Simulation summary

## FeCoNi (I4mm)
PBEsol results
magnetic moment per formula unit: 4.82 μB

## Li5Sr2Ga12 (R-3m)
r²SCAN results
magnetic moment: 0.00 μB/formula unit

## NaY2CuO4 (P-3m1)
HSE06 results
total magnetic moment: 0.00 μB per formula unit

## cubic CoRu (Pm-3m)
r²SCAN results
remark: another spin order may be lower
magnetic moment: 4.08 μB/formula unit

## CeIrAl (Pnma)
r²SCAN results
total spin moment per formula unit: 0.00 μB

## Sc3CoNi2Sb3 (P3m1)
r²SCAN results
magnetic moment: 0.00 μB per formula unit

## tetragonal Fe$_2$TiNa$_4$As$_4$ (I-42m)
r2SCAN+rVV10 results
total magnetic moment per formula unit: 0.00 μB

## Co2Ni (I4/mmm)
LDA results
magnetic moment: 3.81 μB/formula unit

## orthorhombic SnInPt$_4$ (Pmc2$_1$)
r²SCAN results
total spin moment: 0.00 μB/formula unit

## monoclinic ThNa$_2$K$_3$P$_3$ (C2/m)
r2SCAN+rVV10 results
total magnetic moment: 0.00 μB per formula unit

## tetragonal PbSnZnRh$_4$Fe (I-4m2)
PBEsol results
remark: another spin order may be lower
magnetic moment: 3.94 μB per formula unit

## LiOsIF5 (P4/n)
r²SCAN results
total magnetic moment per formula unit: 0.00 μB

## trigonal HfLuSbO$_6$ (P321)
r2SCANh results
magnetic moment per formula unit: 0.00 μB

## WReSe4 (P-6m2)
PBEsol results
total spin moment: 0.00 μB/formula unit

## tetragonal Co$_4$MnGe$_6$ (I-42m)
r²SCAN results
remark: the magnetic order is undecided
total magnetic moment: 4.98 μB per formula unit

## hexagonal Ni$_3$Co (P-6m2)
r2SCAN+rVV10 results
magnetic moment: 4.11 μB/formula unit

## beta-InSe (P6$_3$/mmc)
rev-vdW-DF2 results
magnetic moment: 0.00 μB per formula unit

## orthorhombic Os$_2$CoMo (Cmcm)
r²SCAN results
magnetic moment: 0.00 μB per formula unit

## cubic Hg$_4$TbLi$_3$ (Im-3m)
r²SCAN results
remark: 4f moments left out
magnetic moment: 0.00 μB/formula unit

## cubic AlCr$_6$Ge (Pm-3)
r²SCAN results
net magnetic moment: 0.00 μB/formula unit

## monoclinic ThNa$_2$Te$_3$ (C2/m)
r2SCAN+rVV10 results
total spin moment per formula unit: 0.00 μB

## orthorhombic CrPdCsF$_6$ (Imma)
PBE+U results
remark: another spin order may be lower
total magnetic moment: 1.00 μB per formula unit

## monoclinic ZrPu$_2$K$_3$Se$_6$ (C2/m)
r2SCAN+rVV10 results
magnetic moment: 11.00 μB per formula unit

## kesterite-type SnZnCu$_2$S$_4$
HSE06+D3 results
total spin moment: 0.00 μB per formula unit